Simulation summary

Calculations on SnZn3Se3Te [R3m] with MACE-MPA-0 (machine-learned potential) yield a cell volume (hexagonal axes, Z = 3) of 675.0 Å³. With r2SCAN+U+rVV10, we obtain for RbCaMnCl5 [C2/c] a volume of the unit cell of 961.3 Å³ and a number of atoms in the cell of 32.